Simulation summary

Rb3TiCl6 (P-1, #2); r²SCAN+U+rVV10; cell volume per atom 30.8 Å3/atom
diamond cubic Si (Fd-3m); DD-r²SCANH; calculated bandgap energy 1.13 eV [observed: band gap = 1.1 eV (bulk)]
HfZr2Pd2 (P4/mbm, #127); r²SCAN (remark: elastically unstable); elastic constant C11 153 GPa; elastic constant C12 166 GPa; elastic constant C13 117 GPa; elastic constant C33 179 GPa; elastic constant C44 49.2 GPa; elastic constant C66 56.0 GPa
Rb2SrAs2O7 (C2/c, #15); r²SCAN; conduction-band effective mass 0.49 m_e
Ta2O3(TeO3)2 (P21/c, #14), vanadium dopant on a tantalum site, site 4e, (x, y, z) = (0.37, 0.0, 0.6), μ limit with the lowest defect E_form; r²SCAN with HSE06 band edges; defect formation energy of the -3 charge state for EF at the valence band edge 11.41 eV; defect formation energy of the -4 charge state for EF at the valence band edge 15.66 eV
ScHf3Si4(011) slab (Pm, #6); r²SCAN; γ_surf 1.76 J m-2
ordered Ag3Al0.5In1.5 (Cm, #8); PET-OMAD-S (machine-learned potential); bulk modulus 83 GPa
BaCu2Au9 (I41/amd); r²SCAN; cell volume per atom 18.9 Å3/atom
TiMnTe4 (C2/m, #12), under an applied pressure of 2 GPa; r²SCAN+rVV10; cell length a 14.02 Å; cell length b 3.811 Å; c 6.530 Å; calculated density 6.581 g/cc; average distance from each atom to its closest neighbor 2.715 Å; shortest Ti nearest-neighbour distance 2.734 Å
ZrWFe4 (F-43m, #216); r²SCAN; interband ε2 at 0.5 eV 32; interband ε2 at 0.75 eV 59; interband ε2 at 1 eV 56; interband ε2 at 1.25 eV 38; interband ε2 at 1.5 eV 32; interband ε2 at 2 eV 30
ordered Rb2Ge0.5Si0.5S3 (Cm, #8); r²SCAN+rVV10 shifted to the HSE06 gap; energy at which direct absorption first reaches 1 per micrometre 3.91 eV; calculated onset energy in excess of the band gap Eg 0.39 eV; energy at which direct absorption first reaches 10 per micrometre 4.79 eV; coefficient of direct absorption for 589 nm light 0.00 per μm; ideal solar cell efficiency for a 0.5 μm thick absorber with direct absorption only 0.2 %
PbSnO3 (R-3, #148), under an applied pressure of 6 GPa; PET-OMAD-S (machine-learned potential); enthalpy difference with respect to the Fd-3m structure -100.4 meV atom⁻¹
pyrite-type ZnS2(110) slab, top layer S, then Zn2S2; r²SCAN; depth of empty surface states below the conduction band minimum 0.21 eV; tensile surface stress τ averaged over in-plane directions 1.3 N/m
RbHoSnTe3 (P21/m, #11); r²SCAN+rVV10 (remark: 4f levels left out); E_hull 22 meV atom⁻¹; calculated density 5.51 g/cc; spin-orbit-corrected formation energy per atom -1.154 eV/atom
Sn(S0.8705Te0.1295)2 (P-3m1, #164), random substitutional alloy; HSE06; calculated bandgap energy 1.49 eV
ordered SrIn0.5Al0.5 (P4/mmm, #123); r²SCAN; intensity reflection coefficient at 450 nm 67 %; intensity reflection coefficient at 550 nm 57 %; intensity reflection coefficient at 633 nm 59 %; intensity reflection coefficient at 650 nm 60 %